- cubic Cs$_{2}$HgTe (cesium mercury telluride) (space group Fm$\bar{3}$m): MS2 calculated band gap 1.96 eV
- rhombohedral KO$_{8}$S$_{2}$V (space group R$\bar{3}$): hybrid DFT (HSE06) calculated band gap 3.36 eV
- orthorhombic As$_{4}$Ca$_{2}$CsRb$_{3}$Sr$_{2}$ (space group Fmm2), at p = 0.5 GPa: r2SCAN0 calculated band gap 2.67 eV
- monoclinic I$_{2}$SeTeTh (space group C2/m): r2SCAN+rVV10 calculated band gap 1.61 eV
- MgZn2N2 (space group P-3m1), +1% biaxial strain in the (0001) plane: sX-LDA calculated band gap 1.23 eV
- cubic MnAl (manganese aluminum) (space group Pm$\bar{3}$m), under biaxial strain of +1.6% in the (001) plane: PBEsol+SOC calculated band gap 0.00 eV
- rhombohedral BaCaRu$_{2}$O$_{8}$ (barium calcium ruthenium oxide) (space group R$\bar{3}$): hybrid DFT (HSE06) calculated band gap 2.56 eV
- trigonal As$_{3}$Gd$_{5}$O$_{5}$Zn$_{2}$ (space group P3m1): LAK calculated band gap 0.54 eV